Task: estimate the PET-OMat-S+D3(BJ) (machine-learned potential) result for YScAlInN4 (P2/m).
Answer: unit-cell volume 92.62 Å³ and number of formula units Z 1

Task: estimate the r2SCAN+rVV10 result for C₁₇H₁₆N₂S₃ (P1̄).
Answer: unit-cell volume 783.6 Å³ and number of formula units Z 2

Task: estimate the BEEF-vdW result for Cd₂Ga₂O₅ (R3m).
Answer: unit-cell volume (hexagonal axes, 27 atoms) 359.9 Å³ and volume per atom 13.33 Å³

Q: What does DFT (PBEsol) give for CdCu₃S₄ (P3m1)?
A: The unit-cell volume is 148.4 Å³, the number of atoms in the cell is 8 and the volume per atom is 18.55 Å³.

Task: estimate the DFT (r2SCAN) result for SrPbHgO2ICl (Cm).
Answer: unit-cell volume (14 atoms) 348.3 Å³

Q: What does vdW-DF3-opt1 give for Cd₄Mg₃S₂Se₅ (R3m)?
A: The unit-cell volume (hexagonal axes, 42 atoms) is 878.6 Å³.

Q: What does r2SCAN+rVV10 give for Y2Al2I (P63/mmc)?
A: The unit-cell volume (10 atoms) is 257.3 Å³ and the volume per atom is 25.73 Å³.

Q: What does r2SCAN+rVV10 give for Al₃PS₃ (Cm)?
A: The unit-cell volume is 297.2 Å³ and the number of atoms in the cell is 14.

Task: estimate the MACE-MPA-0 (machine-learned potential) result for Ni3N (P6322).
Answer: unit-cell volume (Z = 2) 76.70 Å³

Task: estimate the DFT (PBEsol) result for Cd5S3Se2 (R3m).
Answer: unit-cell volume (hexagonal axes) 784.4 Å³ and number of formula units Z 3

Q: What does DFT (LDA) give for zincblende silicon carbide?
A: The unit-cell volume (8 atoms) is 82.08 Å³.

Q: What does r2SCAN+rVV10 give for Mg2HgZnO4 (Amm2)?
A: The unit-cell volume is 217.1 Å³ and the number of formula units Z is 2.